Calculated properties

Within r2SCAN+rVV10, C$_{20}$H$_{18}$FeO [P2$_1$, monoclinic] is found to have an E$_f$ of 0.03 eV/atom.
LaNiO2 [P4/mmm] was studied in PBEsol (remark: doubtful), where its volume per atom equals 12.6 Å3/atom.